{"formula": "Mn3NbZn8", "sg": "P3m1, No. 156", "xc": "r2SCAN meta-GGA", "DOS near E_F (about ±0.4 eV) [states/eV per atom]": 0.442, "degree of spin polarisation around E_F [%]": -16.69, "maximum local spin moment [μ_B]": 4.038}
{"formula": "A15 V3Si", "sg": "Pm-3n", "case": "Cr substituting for V, 16.7% Cr", "xc": "r²SCAN+rVV10", "DOS near E_F (about ±0.4 eV) [states/eV per atom]": 1.048}
{"formula": "InNi6Sb", "sg": "P-6m2, No. 187", "xc": "HSE06 hybrid DFT", "DOS near E_F (about ±0.4 eV) [states/eV per atom]": 0.423, "G_Hill [GPa]": 68.80, "modulus of elasticity (Hill average) [GPa]": 183.1, "Γ-point frequency of the computational cell's topmost phonon branch [1/cm]": 260.9, "formation energy referenced to the P63/mmc phases of Ni3In and Ni3Sb [meV atom⁻¹]": 31.23, "Hill-averaged Poisson ratio": 0.330}
{"formula": "Nb4AlC3", "sg": "P63/mmc", "case": "Li substituting for Nb (3-fold site), 4.17% Li", "xc": "r2SCAN meta-GGA", "DOS near E_F (about ±0.4 eV) [states/eV per atom]": 0.273}
{"formula": "Ag2BrCl3", "sg": "Pm", "xc": "r²SCAN+D3(BJ)", "remark": "doubtful: a missing or small moment may come from starting with too little spin, or none", "DOS near E_F (about ±0.4 eV) [states/eV per atom]": 0.646}
{"formula": "Ag10BaZn2", "sg": "P-1, No. 2", "xc": "DFT-LDA", "DOS near E_F (about ±0.4 eV) [states/eV per atom]": 0.327}
{"formula": "N6TiZr5", "sg": "P-3m1, No. 164", "case": "neutral Ti_Zr center (site 1 of 3), 36-atom cell", "xc": "DFT (PBEsol)", "DOS near E_F (about ±0.4 eV) [states/eV per atom]": 0.354}
{"formula": "Ag2IrSc3", "sg": "P-3m1, No. 164", "xc": "DFT (PBEsol)", "DOS near E_F (about ±0.4 eV) [states/eV per atom]": 0.720, "G_Hill [GPa]": 38.29, "modulus of elasticity (Hill average) [GPa]": 103.6, "Γ-point frequency of the computational cell's topmost phonon branch [1/cm]": 236.1, "formation energy referenced to the Pm-3m phases of ScIr and ScAg [meV atom⁻¹]": -7.495, "Hill-averaged Poisson ratio": 0.353}
{"formula": "LaCoGe3", "sg": "I4mm", "xc": "DFT (PBEsol)", "DOS near E_F (about ±0.4 eV) [states/eV per atom]": 0.384}
{"formula": "In2OSc4", "sg": "I4/mmm, No. 139", "xc": "HSE06 hybrid DFT", "DOS near E_F (about ±0.4 eV) [states/eV per atom]": 0.375}
{"formula": "O9ScSr3Ta2", "sg": "P-3m1, No. 164", "xc": "HSE06 hybrid DFT", "DOS near E_F (about ±0.4 eV) [states/eV per atom]": 0.174}
{"formula": "Ge2LuMn2Ru2ScSi2", "sg": "P2, No. 3", "case": "2 + 2 superlattice", "xc": "r2SCAN meta-GGA", "DOS near E_F (about ±0.4 eV) [states/eV per atom]": 0.372, "degree of spin polarisation around E_F [%]": 9.55, "maximum local spin moment [μ_B]": 3.240}
{"formula": "Cu2SnTe3", "sg": "Cm, No. 8", "case": "Se_Sn center, 1 in 5", "xc": "r2SCAN meta-GGA", "DOS near E_F (about ±0.4 eV) [states/eV per atom]": 0.335}
{"formula": "Zr3V3C5N", "sg": "P4/mmm", "case": "on the lattice of Ti3V3C5N", "xc": "r2SCAN meta-GGA", "DOS near E_F (about ±0.4 eV) [states/eV per atom]": 0.423}
{"formula": "Co3Pt4Cu5", "sg": "P3m1", "case": "on the lattice of Co3Ag4Cu5", "xc": "TM", "DOS near E_F (about ±0.4 eV) [states/eV per atom]": 0.745, "degree of spin polarisation around E_F [%]": -31.89, "maximum local spin moment [μ_B]": 1.952}
{"formula": "Co4MnY", "sg": "F-43m, No. 216", "case": "Fe_Mn center, 1 in 4", "xc": "DFT (PBEsol)", "DOS near E_F (about ±0.4 eV) [states/eV per atom]": 1.112, "degree of spin polarisation around E_F [%]": -60.45, "net magnetic moment of the simulation cell (spin only) [μ_B]": 36.43, "maximum local spin moment [μ_B]": 3.686}
{"formula": "TaPd6Al", "sg": "P4/mmm", "case": "neutral Ta-on-Al antisite, 32-atom cell", "xc": "HSE06 hybrid DFT", "DOS near E_F (about ±0.4 eV) [states/eV per atom]": 0.403}
{"formula": "ordered YSi1.5Ge1.5", "sg": "C2/m, No. 12", "case": "2 + 2 superlattice", "xc": "HSE06 hybrid DFT", "DOS near E_F (about ±0.4 eV) [states/eV per atom]": 0.280}
{"formula": "Ag3Yb5", "sg": "Fmmm, No. 69", "case": "Ca_Yb center (9-fold site), 1 in 20", "xc": "SOGGA11", "DOS near E_F (about ±0.4 eV) [states/eV per atom]": 0.592}
{"formula": "V5RhSi2", "sg": "P-4m2", "case": "Ru substituting for Rh, 1 in 4", "xc": "r2SCAN meta-GGA", "DOS near E_F (about ±0.4 eV) [states/eV per atom]": 0.614}
{"formula": "FeMn2O9Sr3", "sg": "P3m1, No. 156", "xc": "r²SCAN-L", "DOS near E_F (about ±0.4 eV) [states/eV per atom]": 0.220, "degree of spin polarisation around E_F [%]": 50.50, "maximum local spin moment [μ_B]": 2.952}
{"formula": "CaN4Zr3", "sg": "P63/mmc, No. 194", "case": "neutral V_N center (next to 6 Zr), 48-atom cell", "xc": "DFT (PBEsol)", "DOS near E_F (about ±0.4 eV) [states/eV per atom]": 0.255}
{"formula": "CaNi2O5", "sg": "Pmmn, No. 59", "case": "Pt_Ni center, 1 in 8", "xc": "HSE06 hybrid DFT", "DOS near E_F (about ±0.4 eV) [states/eV per atom]": 0.009, "net magnetic moment of the simulation cell (spin only) [μ_B]": 6, "maximum local spin moment [μ_B]": 0.894}
{"formula": "Ta2Sn3S6Se4", "sg": "P3m1", "xc": "rev-vdW-DF2", "DOS near E_F (about ±0.4 eV) [states/eV per atom]": 0.289}
{"formula": "GaIn2N3Sc9", "sg": "P-3m1, No. 164", "xc": "LAK", "DOS near E_F (about ±0.4 eV) [states/eV per atom]": 0.444}
{"formula": "BaPbHfNbO6", "sg": "F-43m", "xc": "HSE06 hybrid DFT", "DOS near E_F (about ±0.4 eV) [states/eV per atom]": 0.268}
{"formula": "Al2Co9Nb", "sg": "P4/mmm, No. 123", "case": "neutral Nb_Al center, 48-atom cell", "xc": "DFT (PBEsol)", "DOS near E_F (about ±0.4 eV) [states/eV per atom]": 1.313, "degree of spin polarisation around E_F [%]": -49.10, "net magnetic moment of the simulation cell (spin only) [μ_B]": 32.87, "maximum local spin moment [μ_B]": 1.433}
{"formula": "Cr2CuNi", "sg": "P4/mmm, No. 123", "xc": "SCAN+rVV10", "DOS near E_F (about ±0.4 eV) [states/eV per atom]": 0.896, "maximum local spin moment [μ_B]": 2.435}
{"formula": "La2Pt4InSi3", "sg": "P-4m2", "case": "neutral Pt vacancy (site 2 of 3), 30-atom cell", "xc": "r2SCAN meta-GGA", "DOS near E_F (about ±0.4 eV) [states/eV per atom]": 0.465}
{"formula": "ordered In1.5Ga1.5N2As", "sg": "Cm, No. 8", "case": "neutral Ga_In center (next to 1 N), 36-atom cell", "xc": "r²SCAN+D4", "DOS near E_F (about ±0.4 eV) [states/eV per atom]": 0.062}
{"formula": "AuGaLa6", "sg": "C2/m, No. 12", "case": "In_Ga center, 1 in 4", "xc": "MS1", "remark": "doubtful: the cells may differ in a second way, such as a distortion that only some of them made, so their differences needn't come from the stated change", "DOS near E_F (about ±0.4 eV) [states/eV per atom]": 1.188}
{"formula": "Mo2PdPt7W2", "sg": "Pmm2, No. 25", "case": "-0.75% biaxial strain in the (001) plane", "xc": "BEEF-vdW", "DOS near E_F (about ±0.4 eV) [states/eV per atom]": 0.573}